{"formula": "tetragonal NaCuTe2", "sg": "P4/nmm, No. 129", "xc": "r2SCAN+rVV10, for the best-conducting or the mean polarisation", "energy of the first plasmon for the polarisation of highest conductivity or averaged over polarisations [eV]": 2.77}
{"formula": "orthorhombic Rb2TlPo6", "sg": "Immm, No. 71", "xc": "r2SCAN+rVV10, for the best-conducting or the mean polarisation", "energy of the first plasmon for the polarisation of highest conductivity or averaged over polarisations [eV]": 4.77}
{"formula": "Na2Au", "sg": "Cmcm", "xc": "r2SCAN, for the best-conducting or the mean polarisation", "energy of the first plasmon for the polarisation of highest conductivity or averaged over polarisations [eV]": 1.31}
{"formula": "LiAl2", "sg": "I41/amd", "xc": "r2SCAN, for the best-conducting or the mean polarisation", "energy of the first plasmon for the polarisation of highest conductivity or averaged over polarisations [eV]": 14.35}
{"formula": "monoclinic Li2Zr5Se8", "sg": "C2/m, No. 12", "xc": "r2SCAN, for the best-conducting or the mean polarisation", "energy of the first plasmon for the polarisation of highest conductivity or averaged over polarisations [eV]": 1.97}
{"formula": "tetragonal KNaBi2", "sg": "P4/mmm, No. 123", "xc": "r2SCAN+rVV10, for the best-conducting or the mean polarisation", "remark": "above a zero of ε1 at 4.83 eV that is too damped to count", "energy of the first plasmon for the polarisation of highest conductivity or averaged over polarisations [eV]": 10.62}
{"formula": "YMgCu4", "sg": "F-43m", "xc": "r2SCAN, for the best-conducting or the mean polarisation", "energy of the first plasmon for the polarisation of highest conductivity or averaged over polarisations [eV]": 10.16}
{"formula": "tetragonal Hf2NbTe2", "sg": "I4/mmm, No. 139", "xc": "r2SCAN, for the best-conducting or the mean polarisation", "energy of the first plasmon for the polarisation of highest conductivity or averaged over polarisations [eV]": 19.02}
{"formula": "Sc2B", "sg": "R-3m", "xc": "r2SCAN, for the best-conducting or the mean polarisation", "remark": "above a zero of ε1 at 0.95 eV that is too damped to count", "energy of the first plasmon for the polarisation of highest conductivity or averaged over polarisations [eV]": 15.67}
{"formula": "trigonal Li4Zn5Si3", "sg": "P3m1, No. 156", "xc": "r2SCAN+rVV10, for the best-conducting or the mean polarisation", "energy of the first plasmon for the polarisation of highest conductivity or averaged over polarisations [eV]": 14.26}
{"formula": "monoclinic LiIn3Bi", "sg": "Cm, No. 8", "xc": "r2SCAN+rVV10, for the best-conducting or the mean polarisation", "energy of the first plasmon for the polarisation of highest conductivity or averaged over polarisations [eV]": 11.18}
{"formula": "Zr2N2Po", "sg": "P63/mmc", "xc": "r2SCAN+rVV10, for the best-conducting or the mean polarisation", "energy of the first plasmon for the polarisation of highest conductivity or averaged over polarisations [eV]": 1.12}
{"formula": "orthorhombic LiSrPo3", "sg": "C2221, No. 20", "xc": "r2SCAN+rVV10, for the best-conducting or the mean polarisation", "energy of the first plasmon for the polarisation of highest conductivity or averaged over polarisations [eV]": 2.94}
{"formula": "ThSiS", "sg": "I4/mmm", "xc": "r2SCAN, for the best-conducting or the mean polarisation", "remark": "above a zero of ε1 at 1.48 eV that is too damped to count", "energy of the first plasmon for the polarisation of highest conductivity or averaged over polarisations [eV]": 17.45}
{"formula": "cubic Pd4HgIn3", "sg": "Im-3m, No. 229", "xc": "r2SCAN, for the best-conducting or the mean polarisation", "energy of the first plasmon for the polarisation of highest conductivity or averaged over polarisations [eV]": 11.16}
{"formula": "hexagonal LiHg3", "sg": "P63/mmc, No. 194", "xc": "r2SCAN, for the best-conducting or the mean polarisation", "energy of the first plasmon for the polarisation of highest conductivity or averaged over polarisations [eV]": 7.88}
{"formula": "LuNiSn4", "sg": "Cmmm", "xc": "r2SCAN, for the best-conducting or the mean polarisation", "energy of the first plasmon for the polarisation of highest conductivity or averaged over polarisations [eV]": 14.63}
{"formula": "monoclinic CaBiI", "sg": "P21/m, No. 11", "case": "wavelength: 633, thickness: 10", "xc": "r2SCAN, for the best-conducting or the mean polarisation", "remark": "above a zero of ε1 at 0.15 eV that is too damped to count", "energy of the first plasmon for the polarisation of highest conductivity or averaged over polarisations [eV]": 15.06}
{"formula": "Ta3Be2", "sg": "P4/mbm", "case": "wavelength: 633, thickness: 10", "xc": "PBE, for the best-conducting or the mean polarisation", "energy of the first plasmon for the polarisation of highest conductivity or averaged over polarisations [eV]": 20.24}
{"formula": "hexagonal HgTaS2", "sg": "P63/mmc, No. 194", "xc": "r2SCAN+rVV10, for the best-conducting or the mean polarisation", "energy of the first plasmon for the polarisation of highest conductivity or averaged over polarisations [eV]": 1.20}
{"formula": "tetragonal Pt5InP", "sg": "P4/mmm, No. 123", "case": "wavelength: 633, thickness: 10", "xc": "r2SCAN, for the best-conducting or the mean polarisation", "energy of the first plasmon for the polarisation of highest conductivity or averaged over polarisations [eV]": 17.41}
{"formula": "rhombohedral InBi2Te", "sg": "R-3m, No. 166", "xc": "r2SCAN+rVV10, for the best-conducting or the mean polarisation", "energy of the first plasmon for the polarisation of highest conductivity or averaged over polarisations [eV]": 5.32}
{"formula": "tetragonal Mg2PdIn2", "sg": "P4/mmm, No. 123", "xc": "r2SCAN+rVV10, for the best-conducting or the mean polarisation", "energy of the first plasmon for the polarisation of highest conductivity or averaged over polarisations [eV]": 11.84}
{"formula": "tetragonal Ba5Mg30P7", "sg": "P4/mmm, No. 123", "xc": "r2SCAN, for the best-conducting or the mean polarisation", "remark": "above a zero of ε1 at 3.45 eV that is too damped to count", "energy of the first plasmon for the polarisation of highest conductivity or averaged over polarisations [eV]": 11.52}
{"formula": "tetragonal MgPt4Al4", "sg": "I4/mmm, No. 139", "case": "wavelength: 633, thickness: 10", "xc": "PBE, for the best-conducting or the mean polarisation", "energy of the first plasmon for the polarisation of highest conductivity or averaged over polarisations [eV]": 18.71}
{"formula": "tetragonal CaRh2Ge2", "sg": "I4/mmm, No. 139", "xc": "r2SCAN, for the best-conducting or the mean polarisation", "energy of the first plasmon for the polarisation of highest conductivity or averaged over polarisations [eV]": 14.58}
{"formula": "orthorhombic ZrSiSb", "sg": "Pnma, No. 62", "xc": "r2SCAN, for the best-conducting or the mean polarisation", "energy of the first plasmon for the polarisation of highest conductivity or averaged over polarisations [eV]": 17.41}
{"formula": "trigonal Th2RuI2", "sg": "P-3m1, No. 164", "xc": "r2SCAN, for the best-conducting or the mean polarisation", "energy of the first plasmon for the polarisation of highest conductivity or averaged over polarisations [eV]": 14.80}
{"formula": "ScOsP", "sg": "Pnma", "xc": "r2SCAN, for the best-conducting or the mean polarisation", "remark": "above a zero of ε1 at 0.28 eV that is too damped to count", "energy of the first plasmon for the polarisation of highest conductivity or averaged over polarisations [eV]": 21.28}
{"formula": "orthorhombic Y2GeTe7", "sg": "Cmmm, No. 65", "xc": "r2SCAN+D4, for the best-conducting or the mean polarisation", "energy of the first plasmon for the polarisation of highest conductivity or averaged over polarisations [eV]": 16.71}
{"formula": "tetragonal SrMgIn3", "sg": "I-4m2, No. 119", "xc": "r2SCAN, for the best-conducting or the mean polarisation", "remark": "above a zero of ε1 at 1.04 eV that is too damped to count", "energy of the first plasmon for the polarisation of highest conductivity or averaged over polarisations [eV]": 11.06}
{"formula": "Na3Cu4S4", "sg": "C2/m", "xc": "r2SCAN+rVV10, for the best-conducting or the mean polarisation", "energy of the first plasmon for the polarisation of highest conductivity or averaged over polarisations [eV]": 1.65}